Calculated properties

SevenNet-0 (machine-learned potential) predicts that TiNb5C3 (space group R3, rhombohedral) has a volume of the conventional unit cell (hexagonal axes) of 382.2 Å³ and a number of atoms in the cell of 27.
r²SCAN predicts that Cu4Hg8Ga3NbS16 (space group I-4) has a cell volume of 1424 Å³ and a number of formula units Z of 2.
r²SCAN predicts that LaCu2 (space group P6/mmm) has a cell volume V of 62.13 Å³, a number of atoms in the cell of 3 and a volume per atom of 20.71 Å³.
r²SCAN gives RbIrGe3 (space group I4mm) a unit cell volume (Z = 2) of 212.2 Å³.
vdW-DF2 predicts that Cr2MoVN4 (space group P-6m2, hexagonal) has a unit cell volume (8 atoms) of 75.21 Å³.
optB88-vdW gives Ta7W (space group R-3m) a cell volume (hexagonal axes) of 428.7 Å³ and a number of formula units Z of 3.
r2SCAN+D3(BJ) gives wolframite-type ScTaO4 (space group P2/c) a cell volume V of 138.6 Å³ and a number of atoms in the cell of 12.
r²SCAN gives NdNi2P2 (space group I4/mmm, tetragonal) a unit-cell volume (Z = 2) of 147.6 Å³.